[AMSET without the carriers' screening of phonons (r²SCAN's bands fitted to HSE06's, with spin-orbit coupling)] LaPN2 (No. 15): share of polar phonons in the pure crystal's scattering of holes at 600 K = 93 %, ratio of the best axis's peak power factor with holes at 600 K by AMSET to the worst axis's at that doping = 5.5, peak power factor with holes at 600 K by AMSET along the best axis = 11.7 μW/(cm K²), conductivity with 10¹⁹ holes per cm³ at 600 K by AMSET = 3 S/cm, mobility with 10¹⁹ holes per cm³ at 600 K by AMSET = 2 cm²/(V s)